Computed values

formula	space group	method	remark	result
rhombohedral Hf2TiS3Se3	R3, rhombohedral	PBEsol	doubtful: the gap is so narrow that the bands may be inverted	hole effective mass (harmonic mean over directions) 0.225 m₀
trigonal BaSrPt2Ga2	P-3m1, trigonal	optB88-vdW	-	theoretical energy band gap 0.00 eV